DFT results

Ti3Pt3Ge2Si (C222) / PET-MAD-S 1.6+D3(BJ) (machine-learned potential) / unit cell volume (36 atoms): 613.2 Å³ / volume per atom: 17.03 Å³
hexagonal intermetallic Co₄PdNi (P6̄m2) / DFT (PBEsol) / unit cell volume (6 atoms): 67.52 Å³
orthorhombic Al₆NP₅ (C222) / SevenNet-0 (machine-learned potential) / unit cell volume: 447.2 Å³ / number of atoms in the cell: 24
Co4GeSi3 (R3) / DFT (PBE) / volume of the conventional unit cell (hexagonal axes): 270.2 Å³ / number of formula units Z: 3 / volume per atom: 11.26 Å³
tetragonal intermetallic Ag₅Al (P4/mmm) / EAM (force field) / volume of the conventional unit cell (6 atoms): 101.7 Å³
rhombohedral intermetallic SrCu₃ (R3̄m) / r2SCAN meta-GGA / cell volume (hexagonal axes): 237.0 Å³ / number of atoms in the cell: 12
orthorhombic intermetallic Hf₃TiNi₂ (Fmm2) / DFT (PBE) / cell volume V: 415.0 Å³ / number of formula units Z: 4
orthorhombic H₄N₂SO₂ (Fdd2) / r²SCAN+rVV10 / volume of the unit cell (72 atoms): 658.8 Å³
cubic intermetallic Yb₄AuGa₃ (Im3̄m) / r²SCAN+rVV10 / unit cell volume: 354.9 Å³ / number of formula units Z: 2
hexagonal scandium tin boride Sc₂SnB₂ (P6̄m2) / r2SCAN meta-GGA / unit cell volume (Z = 1): 75.10 Å³ / volume per atom: 15.02 Å³
trigonal V₅O₄F₂ (P3̄m1) / r²SCAN+U+rVV10 / unit cell volume: 115.3 Å³ / number of formula units Z: 1 / volume per atom: 10.48 Å³
CdBeTe2 (I-42d) / r²SCAN+rVV10 / volume of the unit cell (Z = 4): 444.0 Å³